Simulation summary

r2SCAN+rVV10 with HSE06 band edges run on Bi4Au3Sm3 [I-43d], oxygen substituting for bismuth, at the allowed chemical potentials that minimize its formation energy (remark: further charges may be stable) finished: defect formation energy at the valence band maximum (q = +1) = 3.65 eV, defect formation energy at the valence band maximum (q = 0) = 3.99 eV, defect formation energy at the valence band maximum (q = -1) = 4.22 eV, defect formation energy at the valence band maximum (q = -2) = 4.82 eV, defect formation energy at the valence band maximum (q = -3) = 5.50 eV
r2SCAN+rVV10 with HSE06 band edges run on h-BN [P63/mmc], interstitial As, in the growth that favours it most finished: defect formation energy at the valence band maximum (q = +2) = 3.00 eV, defect formation energy at the valence band maximum (q = +1) = 3.51 eV, defect formation energy at the valence band maximum (q = 0) = 5.78 eV, defect formation energy at the valence band maximum (q = -1) = 8.98 eV, defect formation energy at the valence band maximum (q = -3) = 18.38 eV
r2SCAN+rVV10 with HSE06 band edges run on ZnHg3S4 [P-43m], fluorine substituting for sulfur, at the allowed chemical potentials that minimize its formation energy finished: defect formation energy at the valence band maximum (q = +1) = -0.07 eV, defect formation energy at the valence band maximum (q = 0) = 0.98 eV, defect formation energy at the valence band maximum (q = -1) = 2.21 eV
r2SCAN with HSE06 band edges run on orthorhombic perovskite GaLaO3, oxygen vacancy, Wyckoff 8d, x = 0.23, y = 0.54, z = 0.73, optimal growth conditions for forming this defect (remark: further charges may be stable) finished: defect formation energy at the valence band maximum (q = +2) = -4.75 eV, defect formation energy at the valence band maximum (q = +1) = -1.48 eV, defect formation energy at the valence band maximum (q = 0) = 1.93 eV, defect formation energy at the valence band maximum (q = -1) = 7.13 eV, defect formation energy at the valence band maximum (q = -2) = 12.27 eV
r2SCAN with HSE06 band edges run on scheelite-type LaAsO4, zirconium substituting for lanthanum, at the allowed chemical potentials that minimize its formation energy (remark: further charges may be stable) finished: defect formation energy at the valence band maximum (q = +1) = -1.89 eV, defect formation energy at the valence band maximum (q = 0) = 2.59 eV, defect formation energy at the valence band maximum (q = -1) = 6.09 eV
r2SCAN+rVV10 with HSE06 band edges run on ZnBa2Sb2 [Ibam], zinc-on-barium antisite, at the allowed chemical potentials that minimize its formation energy finished: defect formation energy at the valence band maximum (q = +2) = 2.14 eV, defect formation energy at the valence band maximum (q = 0) = 1.78 eV, defect formation energy at the valence band maximum (q = -1) = 2.53 eV, defect formation energy at the valence band maximum (q = -2) = 2.56 eV
r2SCAN+rVV10 with HSE06 band edges run on Al4CdSb4S [R3m], indium substituting for cadmium, at the allowed chemical potentials that minimize its formation energy finished: defect formation energy at the valence band maximum (q = +1) = 0.26 eV, defect formation energy at the valence band maximum (q = -1) = 2.06 eV
r2SCAN with HSE06 band edges run on Zn2BaSi2O7 [Cmcm], aluminum substituting for silicon, at the allowed chemical potentials that minimize its formation energy (remark: further charges may be stable) finished: defect formation energy at the valence band maximum (q = +1) = 2.31 eV, defect formation energy at the valence band maximum (q = 0) = 2.04 eV, defect formation energy at the valence band maximum (q = -1) = 3.78 eV
r2SCAN with HSE06 band edges run on AgSrSF [P4/nmm], silver-on-strontium antisite, at the allowed chemical potentials that minimize its formation energy (remark: The perfect crystal gains by a distortion that a defect or a carrier set off in another calculation, so it is probably unstable at 0 K, and these numbers are for the undistorted form) finished: defect formation energy at the valence band maximum (q = 0) = 2.47 eV, defect formation energy at the valence band maximum (q = -1) = 2.52 eV
r2SCAN with HSE06 band edges run on grossular (Al2Ca3Si3O12), oxygen vacancy, at the allowed chemical potentials that minimize its formation energy finished: defect formation energy at the valence band maximum (q = +2) = -5.22 eV, defect formation energy at the valence band maximum (q = +1) = -1.90 eV, defect formation energy at the valence band maximum (q = 0) = 1.68 eV, defect formation energy at the valence band maximum (q = -1) = 8.48 eV, defect formation energy at the valence band maximum (q = -2) = 16.01 eV
r2SCAN with HSE06 band edges run on bixbyite In2O3, germanium substituting for indium, 8a site (0, 0, 0), most favorable growth conditions for the defect (remark: further charges may be stable) finished: defect formation energy at the valence band maximum (q = +1) = -2.59 eV, defect formation energy at the valence band maximum (q = 0) = -0.02 eV
r2SCAN with HSE06 band edges run on Al2SnB2O6F2 [I41/amd], chlorine substituting for oxygen, 32i site at (0.1, 0.13, 0.72), under the growth conditions most favorable for the defect finished: defect formation energy at the valence band maximum (q = +1) = -0.26 eV, defect formation energy at the valence band maximum (q = 0) = 3.40 eV, defect formation energy at the valence band maximum (q = -1) = 7.09 eV, defect formation energy at the valence band maximum (q = -2) = 12.47 eV